formula, symmetry, functional, unit cell volume (Z = 2) [Å³]
monoclinic InCuSnS3, P21/m, HSE06, 252.0